{"compound": "AuVTe4", "space_group": "P21/c", "method": "r2SCAN+rVV10", "nearest neighbours (V–Te) [Å]": 2.72, "nearest neighbours (Au–Te) [Å]": 2.88}
{"compound": "Ce3PuN6", "space_group": "P-1", "method": "DFT-r2SCAN", "nearest neighbours (Pu–N) [Å]": 2.02, "nearest neighbours (Ce–N) [Å]": 2.30}